DFT-LDA run on tetragonal MnCdZn2 (space group I4/mmm, tetragonal) finished: density of electronic states g(E) within roughly 0.4 eV on either side of the Fermi level = 0.491 states/eV per atom, GH = 39.36 GPa, polycrystalline Young's modulus (Hill) = 105.3 GPa, maximum phonon frequency at Γ (simulation cell) = 216.8 cm^-1, largest on-site spin moment = 3.175 μB, magnetocrystalline anisotropy energy (positive for an easy axis) = -0.017 meV per atom
MACE-MPA-0 (machine-learned potential) run on tetragonal Hf3ScTi4P4 (space group I4mm, tetragonal) finished: mean atomic volume = 16.1 Å³/atom